WCrN2 (Pmma) by PBE (remark: doubtful) → conventional cell volume (8 atoms) 74.21 Å³
VLiI2F (P2/m) by MACE-MPA-0 (machine-learned potential) → conventional cell volume 134.8 Å³, number of formula units Z 1
Cs2MoO3(O2) (P1) by r²SCAN → conventional cell volume (16 atoms) 340.6 Å³
tetragonal K2LiSbO4 (#82) by r²SCAN → conventional cell volume (16 atoms) 259.5 Å³